## rhombohedral KRhSSe (R3m)
PET-MAD-S 1.6 (machine-learned potential) results
unit cell volume (hexagonal axes): 258.3 Å³
number of formula units Z: 3

## orthorhombic ordered WSe$_{1.5}$Te$_{0.5}$ (Imm2)
r²SCAN+rVV10 results
unit cell volume: 528.7 Å³
number of atoms in the cell: 24
volume per atom: 22.03 Å³

## trigonal Cu$_4$ScSe$_4$ (P-3m1)
r2SCAN meta-GGA results
unit cell volume: 171.7 Å³
number of formula units Z: 1
volume per atom: 19.08 Å³

## monoclinic Hf$_2$TiNi$_2$Pd$_2$As$_4$ (Pm)
r2SCAN meta-GGA results
unit cell volume (Z = 1): 180.4 Å³
volume per atom: 16.40 Å³

## rhombohedral Hf$_2$InN (R3m)
PET-OMAD-S (machine-learned potential) results
unit cell volume (hexagonal axes, Z = 3): 197.5 Å³

## NbMo3N4 (C2/m)
DFT (PBE) results
unit cell volume: 328.6 Å³
number of atoms in the cell: 32
volume per atom: 10.27 Å³

## trigonal Ca$_2$YTe$_3$ (P-3m1)
DFT-LDA results
unit cell volume (Z = 1): 173.6 Å³
volume per atom: 28.93 Å³

## orthorhombic Al$_4$NP$_3$ (Amm2)
DFT (PBEsol) results
unit cell volume (Z = 2): 280.2 Å³